First-principles data

According to PBEsol, V2Te (C2/m) has a unit cell volume (Z = 8) of 407.0 Å³.
According to PBEsol, hexagonal BMg3N3 (P63/m) has a unit cell volume of 141.1 Å³, a number of atoms in the cell of 14 and a volume per atom of 10.08 Å³.
At the r2SCAN level, Cu5RuO4 (C2/c) shows a unit cell volume (120 atoms) of 1453 Å³.
According to r2SCAN+rVV10, monoclinic Bi4In3Sn (C2/m) has a unit cell volume of 481.3 Å³ and a number of atoms in the cell of 16.
According to PET-MAD-S 1.6+D3(BJ) (machine-learned potential), monoclinic Hg3Te4Zn (Pc) has a unit cell volume of 527.5 Å³ and a number of formula units Z of 2.
According to PBEsol, Ba2AlGeSi2 (P-6m2) has a unit cell volume of 155.9 Å³ and a number of formula units Z of 1.
At the AM05 level, cubic perovskite SrNbO3 (Pm-3m) shows a unit cell volume of 65.01 Å³ and a number of atoms in the cell of 5.
At the r2SCAN level, SrMg2Ag4 (I4/mmm) shows a unit cell volume (Z = 2) of 298.0 Å³.